Cs$_2$RbLuH$_6$ (Fm$\bar{3}$m)
functional: r2SCAN
conventional cell volume: 906.8 Å³
number of formula units Z: 4
volume per atom: 22.67 Å³

Ho2Yb7O10 (Cmcm)
functional: r2SCAN
unit-cell volume: 1040 Å³
number of atoms in the cell: 76
volume per atom: 13.68 Å³

Sc$_3$Cu$_3$SeS$_5$ (P31m)
functional: PBEsol
unit cell volume (12 atoms): 216.1 Å³
volume per atom: 18.01 Å³

RuAs$_3$ (P$\bar{1}$)
functional: PBEsol
cell volume V (16 atoms): 288.1 Å³
volume per atom: 18.01 Å³

MnFe$_5$PtCo (Amm2)
functional: PET-OMat-S (machine-learned potential)
cell volume (Z = 2): 198.3 Å³

RuVMo$_2$N$_2$ (Amm2)
functional: r2SCAN
cell volume V: 140.3 Å³
number of formula units Z: 2

Hf$_2$Zr$_3$N$_4$ (P$\bar{3}$m1)
functional: OFR2
unit-cell volume (9 atoms): 117.3 Å³

cobalt arsenic sulfide (Pmn2$_1$)
functional: r2SCAN
cell volume V: 88.14 Å³
number of atoms in the cell: 6